First-principles data

- cubic RhRb3H6 (space group No. 225): MACE-MPA-0 (machine-learned potential) unit-cell volume (Z = 4) 642.0 Å³
- trigonal In2MgY3 (space group No. 164): r2SCAN meta-GGA unit-cell volume 159.5 Å³, number of formula units Z 1